Simulation summary

Formula & Symmetry & Case & Theory & Remark & Thermopower at 300 K for a doping level of 1e+18 cm⁻³ [μV K⁻¹] & Thermopower at 300 K for a doping level of 1e+19 cm⁻³ [μV K⁻¹] & Thermopower at 300 K for a doping level of 1e+20 cm⁻³ [μV K⁻¹] & Thermopower at 300 K for a doping level of 1e+21 cm⁻³ [μV K⁻¹] \\
\hline
CaZnSi & P63/mmc & holes & r²SCAN+SOC & The undoped crystal's own electrons and holes change the coefficient by 10 μV/K or more up to 10²⁰ per cm³ at 300 K, up to 10²⁰ at 600 K and up to 10²⁰ at 900 K, and the second set's often at heavier doping and lower temperature too. Those values, of which some even have their sign reversed, hang on the overlap, and on giving electrons and holes the same relaxation time. r2SCAN can close a real gap. HSE06 gives these bands no gap & -20 & -19 & -14 & 14 \\